Calculated properties

r2SCAN run on orthorhombic FeB₄, dilute yttrium-on-iron substitution (Y_Fe) (remark: with a chemical potential of -0.53 eV for the replaced atom) finished: solution energy relative to the elemental solute = 5.91 eV
r2SCAN run on AlB₂ (P6/mmm, No. 191), dilute magnesium-on-aluminum substitution (Mg_Al) (remark: with a chemical potential of 0.0 eV for the replaced atom) finished: solution energy relative to the elemental solute = -0.93 eV
r2SCAN run on Pt (Fm3̄m, No. 225), Ni as a dilute alloying solute (remark: it replaces Pt) finished: solution energy relative to the elemental solute = -0.41 eV, ΔH_soln (at solute saturation) = 0.01 eV, relaxation volume ΔV_rel = -3.0 Å³ per solute atom, magnetic moment of the solute atom = 1.2 Bohr magnetons
r2SCAN run on beta-Sn (I41/amd), dilute Fe solute (remark: it replaces Sn) finished: solution energy relative to the elemental solute = 1.34 eV, relaxation volume ΔV_rel = -12.6 Å³ per solute atom, magnetic moment of the solute atom = 3.1 Bohr magnetons
r2SCAN run on FeAl₆ (Cmcm, No. 63), Zr as a dilute alloying solute (remark: it replaces Al; with a chemical potential of 0.0 eV for the replaced atom) finished: solution energy relative to the elemental solute = -0.77 eV
r2SCAN run on Mn (P4₁32, No. 213), Cu as a dilute alloying solute (remark: it replaces Mn) finished: solution energy relative to the elemental solute = 0.17 eV, relaxation volume ΔV_rel = -2.1 Å³ per solute atom
r2SCAN run on ScNiSn (P6̄2m, No. 189), Mn as a dilute alloying solute (remark: it replaces Sc; with a chemical potential of -1.41 eV for the replaced atom) finished: solution energy relative to the elemental solute = 0.36 eV
r2SCAN run on bcc Mo, Ta as a dilute alloying solute (remark: it replaces Mo) finished: solution energy relative to the elemental solute = -0.61 eV, ΔH_soln (at solute saturation) = -0.02 eV, relaxation volume ΔV_rel = 2.0 Å³ per solute atom, strongest impurity–vacancy binding energy (vacancy on a neighbouring site) = -0.07 eV
r2SCAN run on V₃Te₄ (C2/m, No. 12), Sn as a dilute alloying solute (remark: it replaces V; with a chemical potential of -0.92 eV for the replaced atom) finished: solution energy relative to the elemental solute = 0.55 eV